Calculated properties

r2SCAN meta-GGA run on Mg5RhCu (Cmcm) finished: partial DOS of Rh 4d states at E_F per eV and Rh atom = 0.37, partial DOS of Cu 3d states at E_F per eV and Cu atom = 0.042
r2SCAN meta-GGA run on SrZr2F11 (Ibam) finished: partial DOS of Sr 4d states at E_F per eV and Sr atom = 0.019, partial DOS of Zr 4d states at E_F per eV and Zr atom = 0.009, partial DOS of F 2p states at E_F per eV and F atom = 0.92
r2SCAN meta-GGA run on ordered Zr0.5Ti0.5Au2 (P4/mmm) finished: partial DOS of Zr 4d states at E_F per eV and Zr atom = 0.57, partial DOS of Ti 3d states at E_F per eV and Ti atom = 1.04, partial DOS of Au 5d states at E_F per eV and Au atom = 0.041
r2SCAN+rVV10 run on Ba3Pt2Bi7 (P2/m) finished: partial DOS of Ba 5d states at E_F per eV and Ba atom = 0.32, partial DOS of Pt 5d states at E_F per eV and Pt atom = 0.31, partial DOS of Bi 6s states at E_F per eV and Bi atom = 0.047, partial DOS of Bi 6p states at E_F per eV and Bi atom = 0.49
r2SCAN meta-GGA run on Sc2MgO (R3m) finished: partial DOS of Sc 3d states at E_F per eV and Sc atom = 0.72, partial DOS of O 2p states at E_F per eV and O atom = 0.060
r2SCAN meta-GGA run on Mg2Au4GaSn (R-3m) finished: partial DOS of Au 5d states at E_F per eV and Au atom = 0.060, partial DOS of Ga 4s states at E_F per eV and Ga atom = 0.17, partial DOS of Ga 4p states at E_F per eV and Ga atom = 0.32, partial DOS of Sn 5s states at E_F per eV and Sn atom = 0.069, partial DOS of Sn 5p states at E_F per eV and Sn atom = 0.39
r2SCAN meta-GGA run on LaPt2As2 (P4/nmm) finished: partial DOS of La 5d states at E_F per eV and La atom = 0.24, partial DOS of La 4f states at E_F per eV and La atom = 0.068, partial DOS of Pt 5d states at E_F per eV and Pt atom = 0.21, partial DOS of As 4s states at E_F per eV and As atom = 0.026, partial DOS of As 4p states at E_F per eV and As atom = 0.22
r2SCAN meta-GGA run on Mg3Ag2Ga3 (Cmcm) finished: partial DOS of Ag 4d states at E_F per eV and Ag atom = 0.054, partial DOS of Ga 4s states at E_F per eV and Ga atom = 0.067, partial DOS of Ga 4p states at E_F per eV and Ga atom = 0.56
r2SCAN meta-GGA run on Cr2CoIr (I4/mmm) finished: partial DOS of Cr 3d states at E_F per eV and Cr atom = 0.84, partial DOS of Co 3d states at E_F per eV and Co atom = 0.99, partial DOS of Ir 5d states at E_F per eV and Ir atom = 0.70
r2SCAN meta-GGA run on Hf4GeAs7 (Pm) finished: partial DOS of Hf 5d states at E_F per eV and Hf atom = 0.18, partial DOS of Ge 4s states at E_F per eV and Ge atom = 0.038, partial DOS of Ge 4p states at E_F per eV and Ge atom = 0.091, partial DOS of As 4s states at E_F per eV and As atom = 0.018, partial DOS of As 4p states at E_F per eV and As atom = 0.15
r2SCAN meta-GGA run on Ni4PdPt3 (P4/mmm) finished: partial DOS of Ni 3d states at E_F per eV and Ni atom = 1.12, partial DOS of Pd 4d states at E_F per eV and Pd atom = 0.43, partial DOS of Pt 5d states at E_F per eV and Pt atom = 0.49
r2SCAN meta-GGA run on BaRh5Si3 (Cmcm) finished: partial DOS of Ba 5d states at E_F per eV and Ba atom = 0.51, partial DOS of Rh 4d states at E_F per eV and Rh atom = 0.99, partial DOS of Si 3p states at E_F per eV and Si atom = 0.40
r2SCAN meta-GGA run on Ba2Ag5Al4Ge (Amm2) finished: partial DOS of Ba 5d states at E_F per eV and Ba atom = 0.52, partial DOS of Ag 4d states at E_F per eV and Ag atom = 0.037, partial DOS of Al 3p states at E_F per eV and Al atom = 0.28, partial DOS of Ge 4s states at E_F per eV and Ge atom = 0.056, partial DOS of Ge 4p states at E_F per eV and Ge atom = 0.25
r2SCAN meta-GGA run on La4AgAu3 (Pm) finished: partial DOS of La 5d states at E_F per eV and La atom = 0.93, partial DOS of La 4f states at E_F per eV and La atom = 0.12, partial DOS of Ag 4d states at E_F per eV and Ag atom = 0.034, partial DOS of Au 5d states at E_F per eV and Au atom = 0.050
r2SCAN meta-GGA run on La2In (Pnma) finished: partial DOS of La 5d states at E_F per eV and La atom = 1.10, partial DOS of La 4f states at E_F per eV and La atom = 0.10, partial DOS of In 5s states at E_F per eV and In atom = 0.022, partial DOS of In 5p states at E_F per eV and In atom = 0.35
r2SCAN meta-GGA run on MnFe2Ru (I4/mmm) finished: partial DOS of Mn 3d states at E_F per eV and Mn atom = 0.53, partial DOS of Fe 3d states at E_F per eV and Fe atom = 0.75, partial DOS of Ru 4d states at E_F per eV and Ru atom = 0.88
r2SCAN meta-GGA run on YPdPtAl (P-3m1) finished: partial DOS of Y 4d states at E_F per eV and Y atom = 0.67, partial DOS of Pd 4d states at E_F per eV and Pd atom = 0.14, partial DOS of Pt 5d states at E_F per eV and Pt atom = 0.15, partial DOS of Al 3p states at E_F per eV and Al atom = 0.66
r2SCAN+rVV10 run on K3PtP2 (C2/c) finished: partial DOS of Pt 5d states at E_F per eV and Pt atom = 0.16, partial DOS of P 3p states at E_F per eV and P atom = 0.25
r2SCAN+rVV10 run on Sr5Pd2Bi5 (C2/m) finished: partial DOS of Sr 4d states at E_F per eV and Sr atom = 0.14, partial DOS of Pd 4d states at E_F per eV and Pd atom = 0.31, partial DOS of Bi 6s states at E_F per eV and Bi atom = 0.010, partial DOS of Bi 6p states at E_F per eV and Bi atom = 0.30
r2SCAN meta-GGA run on Sr2Zn4In3Al (P-4m2) finished: partial DOS of Sr 4d states at E_F per eV and Sr atom = 0.46, partial DOS of Zn 3d states at E_F per eV and Zn atom = 0.011, partial DOS of In 5s states at E_F per eV and In atom = 0.042, partial DOS of In 5p states at E_F per eV and In atom = 0.53, partial DOS of Al 3p states at E_F per eV and Al atom = 0.40
r2SCAN meta-GGA run on BaMn2Al9 (P6/mmm) finished: partial DOS of Ba 5d states at E_F per eV and Ba atom = 0.19, partial DOS of Mn 3d states at E_F per eV and Mn atom = 0.50, partial DOS of Al 3p states at E_F per eV and Al atom = 0.17
r2SCAN meta-GGA run on Mg4Pd2Zn (P4/mmm) finished: partial DOS of Pd 4d states at E_F per eV and Pd atom = 0.098, partial DOS of Zn 3d states at E_F per eV and Zn atom = 0.005
r2SCAN+U run on CeAl2AmO6 (Imm2) finished: partial DOS of Ce 5d states at E_F per eV and Ce atom = 0.003, partial DOS of Ce 4f states at E_F per eV and Ce atom = 1.99, partial DOS of Al 3p states at E_F per eV and Al atom = 0.001, partial DOS of Am 6d states at E_F per eV and Am atom = 0.016, partial DOS of Am 5f states at E_F per eV and Am atom = 0.63, partial DOS of O 2p states at E_F per eV and O atom = 0.015
r2SCAN meta-GGA run on Y3RuPt2InSn2 (Amm2) finished: partial DOS of Sn 5p states at E_F per eV and Sn atom = 0.51